First-principles data

[r²SCAN] SrNb5Se8 (C2/m), (20-1)-oriented surface, top layer Sr, then Se and, on the other side, top layer Se, then Se and Nb: surface energy γ̄ (mean of top and bottom surfaces) = 0.50 J/m^2, mean tensile surface stress averaged over in-plane directions = -0.2 N/m
[r²SCAN] W5Cr (Cmmm): average Bader charge of W = -0.07 e, average Bader charge of Cr = 0.35 e
[r²SCAN] YRh4CuSn2 (R-3m): density of states at the Fermi level with spin-orbit coupling = 0.35 per eV per atom
[r²SCAN] MgPtGe (Pnma): mean Bader basin volume V_Bader of Mg = 6.0 Å³, mean Bader basin volume V_Bader of Pt = 27.8 Å³, mean Bader basin volume V_Bader of Ge = 17.3 Å³
[r2SCAN with spin–orbit coupling] HfTiO4 (P-1), holes: max. power factor/τ (T = 300 K) = 16 ×10¹⁰ W/(m K² s), max. power factor/τ (T = 600 K) = 39 ×10¹⁰ W/(m K² s), max. power factor/τ (T = 900 K) = 50 ×10¹⁰ W/(m K² s)
[r²SCAN] Ni3InN (Pm-3m), (110)-oriented surface, top layer half a plane of Ni, then NiInN: isotropic surface stress f (tensile positive) = 2.0 N/m
[LDA] Zr2Nb3Fe (R-3m), point defect Ta_Nb, sublattice concentration 1/12: mean density of states in a window of roughly ±0.4 eV centred on EF = 0.932 states/eV per atom
[r2SCAN+rVV10] tetragonal Ti5Si4(001) grown on monoclinic HfO2(11-1) (remark: this method failed a lab check: work of separation): interface separation energy = 1.67 J/m^2
[r²SCAN] BeHg2ZnTe4 (R3m): V/N = 30.4 A^3/atom
[HSE06] zinc-blende SiGe, B_Si–F_i complex, ordered alloy (remark: B_Si–F_i can rearrange into a lower defect): M_tot (q = -2) = 0 μB
[r2SCAN+rVV10 with HSE06 band edges] Cd2AsCl2 (P21/c), point defect F_Cl, 4e (0.24, 0.53, 0.69), under optimal growth conditions for forming this defect (remark: further charges may be stable): defect formation energy ΔHD,q (q = 0, EF = EV) = 0.37 eV, defect formation energy ΔHD,q (q = -2, EF = EV) = 3.62 eV
[r2SCAN+rVV10] hexagonal Cr2AlC(0001) grown on cubic PbSe(111): shortest interatomic distance across the interface = 2.39 Å